Ba-Au-Bi compound BaAuBi (space group P63/mmc, No. 194) by r2SCAN+rVV10 => R at λ = 450 nm 42 %, R at λ = 550 nm 51 %, R at λ = 633 nm 55 %, R at λ = 650 nm 55 %